According to r²SCAN, PdLi$_2$Si in F$\bar{4}$3m, No. 216 has a density ρ of 4.78 g/cm^3, an energy relative to the most stable decomposition products of 11 meV per atom, a crystal binding energy relative to isolated atoms of 3.52 eV/atom and a density of states at the Fermi energy of 0.32 per eV per atom. According to r²SCAN, Mo3MnIr12 in P-6m2 has a density ρ of 19.21 g/cm^3, an energy relative to the most stable decomposition products of 4 meV per atom, a crystal binding energy relative to isolated atoms of 6.93 eV/atom and a density of states at the Fermi energy of 0.62 per eV per atom. At the r²SCAN+rVV10 level, melt-quenched amorphous Ge$_{0.1}$Sb$_{0.25}$Se$_{0.55}$S$_{0.1}$ (remark: a learned potential made the glass) shows a density ρ of 4.67 g/cm^3. At the r²SCAN level, Be$_2$LiBO$_4$ in Pmn2$_1$, No. 31 shows a density ρ of 2.96 g/cm^3, an energy relative to the most stable decomposition products of 7 meV per atom and a crystal binding energy relative to isolated atoms of 6.10 eV/atom. At the r²SCAN level, AlRh$_6$Mn$_5$ in Cmmm, No. 65 shows a density ρ of 9.18 g/cm^3, an energy relative to the most stable decomposition products of -2 meV per atom, a crystal binding energy relative to isolated atoms of 4.93 eV/atom and a density of states at the Fermi energy of 0.49 per eV per atom. According to r²SCAN+U+rVV10, ReFeF$_7$ in P$\bar{1}$, No. 2 has a density ρ of 5.17 g/cm^3 and an energy relative to the most stable decomposition products of 10 meV per atom. According to r²SCAN, Ti$_2$AlAgO$_6$ in Pm, No. 6 has a density ρ of 4.95 g/cm^3, an energy relative to the most stable decomposition products of 51 meV per atom, a crystal binding energy relative to isolated atoms of 6.11 eV/atom and a density of states at the Fermi energy of 0.08 per eV per atom. According to r²SCAN, Th$_{11}$Cr$_3$Lu$_6$O$_{40}$ in P$\bar{4}$2m, No. 111 has a density ρ of 8.81 g/cm^3, an energy relative to the most stable decomposition products of 5 meV per atom and a crystal binding energy relative to isolated atoms of 7.23 eV/atom. At the r²SCAN+rVV10 level, Bi$_3$AlInCu$_3$ in P$\bar{1}$, No. 2 shows a density ρ of 8.76 g/cm^3, an energy relative to the most stable decomposition products of 37 meV per atom, a crystal binding energy relative to isolated atoms of 3.38 eV/atom and a density of states at the Fermi energy of 0.27 per eV per atom. At the PBEsol level, Pd$_2$PtFe$_2$Cr in C2/m, No. 12 shows a density ρ of 11.74 g/cm^3, a ⟨d$_{NN}$⟩ of 2.588 angstrom and an average distance from Cr to its 12 nearest neighbors of 2.688 angstrom. According to r²SCAN, BeTa$_2$ in I4/mcm, No. 140 has a density ρ of 13.92 g/cm^3, an energy relative to the most stable decomposition products of -16 meV per atom, a crystal binding energy relative to isolated atoms of 6.76 eV/atom and a density of states at the Fermi energy of 0.58 per eV per atom. At the r²SCAN+U level, TiNbO4 in C2/m shows a density ρ of 5.10 g/cm^3 and an energy relative to the most stable decomposition products of 29 meV per atom. At the r²SCAN level, ReTi$_3$ in Fm$\bar{3}$m, No. 225 shows a density ρ of 8.57 g/cm^3, an energy relative to the most stable decomposition products of 39 meV per atom, a crystal binding energy relative to isolated atoms of 5.63 eV/atom and a density of states at the Fermi energy of 1.07 per eV per atom. According to r²SCAN, OsLaO$_4$ in P2$_1$/c, No. 14 has a density ρ of 8.22 g/cm^3, an energy relative to the most stable decomposition products of 3 meV per atom and a crystal binding energy relative to isolated atoms of 6.20 eV/atom. At the r²SCAN level, Hg$_2$Os$_2$Zr$_3$ in I4/mmm, No. 139 shows a density ρ of 12.87 g/cm^3, an energy relative to the most stable decomposition products of 32 meV per atom, a crystal binding energy relative to isolated atoms of 5.29 eV/atom and a density of states at the Fermi energy of 0.53 per eV per atom. According to r²SCAN+rVV10, melt-quenched amorphous Ta$_{0.9}$Si$_{0.1}$O$_{2.45}$ (remark: a learned potential made the glass) has a density ρ of 6.89 g/cm^3. At the r²SCAN level, Al$_2$Ti$_3$O in P4$_1$32, No. 213 shows a density ρ of 4.35 g/cm^3, an energy relative to the most stable decomposition products of -48 meV per atom, a crystal binding energy relative to isolated atoms of 5.30 eV/atom and a density of states at the Fermi energy of 0.37 per eV per atom. According to r²SCAN, Ta5Pt in Cmmm has a density ρ of 17.48 g/cm^3, a ⟨d$_{NN}$⟩ of 2.818 angstrom, a unit cell dimension a of 4.583 angstrom, a unit-cell edge length b of 9.960 angstrom, a length of lattice vector c of 4.577 angstrom and an average distance from the Pt site to its 8 nearest neighbors of 2.824 angstrom. At the r²SCAN level, ordered Cd$_{0.8}$Zn$_{0.2}$S in R3m, No. 160 shows a density ρ of 4.64 g/cm^3, an energy relative to the most stable decomposition products of 24 meV per atom and a crystal binding energy relative to isolated atoms of 2.86 eV/atom. According to r²SCAN+rVV10, Tl$_3$OCl in P6$_3$/mmc, No. 194 has a density ρ of 8.68 g/cm^3, an energy relative to the most stable decomposition products of 34 meV per atom and a crystal binding energy relative to isolated atoms of 3.10 eV/atom. At the r²SCAN+rVV10 level, SnCa$_3$Te$_4$ in Cmmm, No. 65 shows a density ρ of 4.81 g/cm^3, an energy relative to the most stable decomposition products of 28 meV per atom and a crystal binding energy relative to isolated atoms of 3.99 eV/atom. At the r²SCAN level, amorphous Co74B13Hf13 (remark: a learned potential made the glass) shows a density ρ of 9.944 g/cm^3 and a formation energy E$_f$ of -0.057 eV/atom. According to r²SCAN, Al$_4$B$_2$As$_5$Sb in P3m1, No. 156 has a density ρ of 4.156 g/cm^3, a ⟨d$_{NN}$⟩ of 2.303 angstrom, a unit cell dimension a of 3.872 angstrom, a length of lattice vector c of 19.26 angstrom and an average distance from the Al site to its 4 nearest neighbors of 2.454 angstrom. At the r²SCAN level, CuAg3Hf2P4 in Cm shows a density ρ of 8.052 g/cm^3, a ⟨d$_{NN}$⟩ of 2.475 angstrom, a unit cell dimension a of 15.07 angstrom, a unit-cell edge length b of 3.873 angstrom, a length of lattice vector c of 6.739 angstrom and a cell angle beta (conventional cell) of 114.5 °.